r2SCAN+U predicts that Cu5V2O8 (space group P-4) has a net magnetic moment of 1.00 μB per formula unit.
DFT (r2SCAN) gives FeRb3O4 (space group I4/mmm) (remark: another spin order may be lower) a net magnetic moment of 5.00 μB per formula unit.
DFT (r2SCAN) gives Co3HfB2 (space group R-3m) a net magnetic moment of 0.00 μB per formula unit.
DFT (PBE) gives FeCu3S4 (space group I-42m) a net magnetic moment of 2.98 μB per formula unit.
HSEsol gives In8Ag8SbTe7S7At (space group P1) a net magnetic moment of 0.00 μB per formula unit.
hybrid DFT (HSE06) predicts that Sr2H2Te (space group I4/mmm) has a net magnetic moment of 0.00 μB per formula unit.
r2SCAN+rVV10 gives Bi16Al31ZrSb16 (space group C2) (remark: the magnetic order is undecided) a net magnetic moment of 1.00 μB per formula unit.
DFT (r2SCAN) gives GaLaGe7 (space group Amm2) a net magnetic moment of 0.00 μB per formula unit.